Formula  Symmetry  Functional  Result
Ag2MgSe2  P-42m  r2SCAN meta-GGA  cell volume V 232.7 Å³; number of atoms in the cell 10; volume per atom 23.27 Å³
Al2O3  C2/c  DFT (PBE)  unit cell volume (Z = 4) 237.6 Å³
rhombohedral Hf2BiAs  R-3m  r2SCAN+rVV10  volume of the unit cell (hexagonal axes) 269.6 Å³; number of formula units Z 3
tetragonal CaGdTl2  P4/mmm  r2SCAN meta-GGA  volume of the conventional unit cell (Z = 1) 112.6 Å³
orthorhombic Mg15Hf48SnN16  Fmm2  r2SCAN meta-GGA  unit cell volume 5674 Å³; number of atoms in the cell 320
orthorhombic SnPb2SiO8  Cmm2  r2SCAN+rVV10  volume of the conventional unit cell (24 atoms) 280.1 Å³
SrLaPd6Au4  Immm  OFR2  unit cell volume 459.1 Å³; number of formula units Z 2
BaAuCrTe3  P21/m  r2SCAN+rVV10  unit cell volume 345.2 Å³; number of formula units Z 2
Mg3HgO4  Pmn21  HSE06 hybrid DFT  unit cell volume 208.6 Å³; number of atoms in the cell 16
tetragonal CdCrCl4  I41md  DFT (PBE)  volume of the conventional unit cell 615.4 Å³; number of formula units Z 4; volume per atom 25.64 Å³
orthorhombic BaThAlP3  Cmcm  r2SCAN+rVV10  volume of the conventional unit cell (24 atoms) 642.0 Å³
rhombohedral perovskite CsGeI3  -  PET-MAD-S 1.6+D3(BJ) (machine-learned potential)  unit cell volume (hexagonal axes) 634.2 Å³; number of atoms in the cell 15